rhombohedral Bi2YLu (space group No. 166) was studied in r2SCAN+rVV10, where its magnetic moment equals 0.00 μB/formula unit.
cubic TiY3O (space group No. 221) was studied in r2SCAN (remark: doubtful; another spin order may be lower), where its magnetic moment equals 2.82 μB/formula unit.
Ni2Cu4Al (space group R3m) was studied in LDA, where its magnetic moment equals 0.26 μB/formula unit.
rhombohedral Al2Y2C3 (space group No. 166) was studied in r2SCAN+D3, where its magnetic moment equals 0.00 μB/formula unit.
MgBeSi2P4 (space group I-4) was studied in r2SCAN, where its magnetic moment equals 0.00 μB/formula unit.
Within HSE06+D3, half-Heusler hafnium nickel tin (space group No. 216) is found to have a magnetic moment of 0.00 μB/formula unit.
Within r2SCAN, AgHf8C4S8 (space group P-3m1) is found to have a magnetic moment of 0.00 μB/formula unit.
Within r2SCAN, tetragonal Cd2SeS (space group No. 115) is found to have a magnetic moment of 0.00 μB/formula unit.